With r2SCAN+rVV10, we obtain for SnAg3Li3 (R3m, No. 160) a compression modulus of 49 GPa. With r²SCAN, we obtain for Ag2SrGe2 (I4/mmm, No. 139) a superconducting transition temperature for μ* = 0.10 of 0.18 K and a superconducting transition temperature for μ* = 0.16 of 0.00 K. With r2SCAN+rVV10, we obtain for a (110)-oriented surface of GaZnAgTe3 (I-42d, No. 122) a surface IP of 5.4 eV. With r²SCAN, we obtain for La2YO3 (P-3m1) (+2.4% biaxial strain in the (0001) plane) an out-of-plane strain ε⊥ for the (0001) orientation of -2.609 %.